Computed values

## Cs1 Sc1 Se2 (space group R3̄m, No. 166)
GGA-PBEsol results
long-wavelength refractive index n∞ averaged over polarisation directions: 2.639